Computed values

tetragonal Br1 Cl5 Ge1 Rb2 (I4mm)
functional: PET-OMAD-S (machine-learned potential)
cell volume (18 atoms): 500.5 Å³
volume per atom: 27.81 Å³

Ga4TeSe3 (R3m)
functional: SevenNet-0+D3(BJ) (machine-learned potential)
conventional cell volume (hexagonal axes): 1245 Å³
number of formula units Z: 6
volume per atom: 25.93 Å³

Ag5Pb2O6 (C2/m)
functional: r2SCAN meta-GGA
cell volume V: 409.0 Å³
number of formula units Z: 2

tetragonal ordered Ba0.5Ca0.5Sr2InO (I4/mmm)
functional: MACE-MPA-0 (machine-learned potential)
unit cell volume: 573.8 Å³
number of atoms in the cell: 20

Rh6SnPb (Cm)
functional: r2SCAN meta-GGA
cell volume (48 atoms): 741.5 Å³
volume per atom: 15.45 Å³

hexagonal Ge2 Mg3 Pt1 Si3 (P-62m)
functional: HISS
cell volume V (Z = 1): 152.2 Å³

rhombohedral calcium hafnium oxide (R-3)
functional: r²SCAN+D3(BJ)
cell volume (hexagonal axes): 401.0 Å³
number of atoms in the cell: 30
volume per atom: 13.37 Å³

cubic tellurium (Pm-3m)
functional: DFT (PBE)
cell volume V: 32.71 Å³
number of atoms in the cell: 1

tetragonal Al2 Ni1 Rh1 (P4/mmm)
functional: DFT (PBEsol)
unit-cell volume (Z = 1): 49.89 Å³

trigonal Nb1 P2 Ta1 (P3m1)
functional: DFT (PBE)
cell volume V: 78.66 Å³
number of formula units Z: 1

trigonal C3 Ta2 Zr1 (P-3m1)
functional: optB88-vdW
unit cell volume: 70.80 Å³
number of atoms in the cell: 6
volume per atom: 11.80 Å³

MnHfS2 (P63/mmc)
functional: r2SCAN meta-GGA
conventional cell volume: 135.6 Å³
number of atoms in the cell: 8

trigonal Be3 C4 Sc2 Si1 (P-3m1)
functional: r2SCAN meta-GGA
volume of the unit cell (Z = 2): 188.4 Å³

monoclinic Ba4 Br1 Cl1 P2 (P2/m)
functional: DFT (PBEsol)
unit cell volume: 279.7 Å³
number of formula units Z: 1

tetragonal Al1 Os2 Re2 V3 W2 (I4/mmm)
functional: r2SCAN meta-GGA
cell volume: 566.8 Å³
number of atoms in the cell: 40
volume per atom: 14.17 Å³

rhombohedral Mo1 S1 Te1 (R3m)
functional: PBE+D3(BJ)
unit cell volume (hexagonal axes): 181.2 Å³
number of formula units Z: 3

orthorhombic Hf2 O10 Sn3 (Pmn21)
functional: HSE06 hybrid DFT
cell volume (30 atoms): 367.5 Å³

cubic Ca2 Mg1 O6 S1 (Fm-3m)
functional: DFT (PBEsol)
unit cell volume (40 atoms): 393.4 Å³

n = 2 Ruddlesden–Popper Sr3Ti2O7
functional: HSE06+D3
conventional cell volume (24 atoms): 298.6 Å³

hexagonal Ag1 Hg1 Nd1 (P-6m2)
functional: r²SCAN+rVV10
unit cell volume: 70.68 Å³
number of atoms in the cell: 3
volume per atom: 23.56 Å³

trigonal S4 Se1 Te1 Zr3 (P3m1)
functional: rev-vdW-DF2
unit cell volume (9 atoms): 215.5 Å³
volume per atom: 23.94 Å³

tetragonal Ba4 Sr1 (I4/m)
functional: PET-MAD-S 1.6 (machine-learned potential)
conventional cell volume: 612.5 Å³
number of formula units Z: 2

rhombohedral Hg2 Sn1 Te4 Zn1 (R3m)
functional: PET-MAD-S 1.6 (machine-learned potential)
unit-cell volume (hexagonal axes, Z = 3): 676.2 Å³
volume per atom: 28.17 Å³

orthorhombic ordered Mg0.75Hg0.25S0.25Se0.75 (Amm2)
functional: MACE-MPA-0 (machine-learned potential)
volume of the unit cell: 433.9 Å³
number of atoms in the cell: 16
volume per atom: 27.12 Å³

tetragonal Al1 B1 Cd1 O4 (I-4)
functional: r²SCAN+rVV10
conventional cell volume (Z = 2): 157.1 Å³
volume per atom: 11.22 Å³

orthorhombic Au2 Cu1 La1 (Cmcm)
functional: HISS
conventional cell volume: 349.8 Å³
number of formula units Z: 4

hexagonal C2 Tl1 Zr3 (P63/mmc)
functional: r2SCAN meta-GGA
unit-cell volume (Z = 2): 200.8 Å³
volume per atom: 16.73 Å³

Cs4PtAu2 (I-42d)
functional: HSEsol
cell volume V: 1131 Å³
number of atoms in the cell: 28

rhombohedral Ag1 Al3 Ba2 (R-3m)
functional: N12
unit cell volume (hexagonal axes): 447.6 Å³
number of atoms in the cell: 18

hexagonal Cu3 Li2 S3 (P-6m2)
functional: r2SCAN meta-GGA
conventional cell volume (Z = 2): 261.4 Å³
volume per atom: 16.34 Å³

anti-CdI2-type dititanium monoxide
functional: rev-vdW-DF2
volume of the conventional unit cell (Z = 1): 36.21 Å³

MnAuCoGe (F-43m)
functional: r2SCAN meta-GGA
volume of the unit cell: 239.5 Å³
number of formula units Z: 4